Calculated properties

Within PBE+D3, GaIn2N3 (P-3m1) is found to have a calculated lowest direct bandgap of 0.506 eV. Au2ThLu (Amm2) was studied in DFT-r2SCAN, where its magnetic moment equals 0.00 μ_B/atom.